{"formula": "monoclinic BaSnNb₂O₈", "sg": "C2/m", "xc": "r2SCAN+rVV10", "unit cell volume [Å³]": 399.2, "number of formula units Z": 2}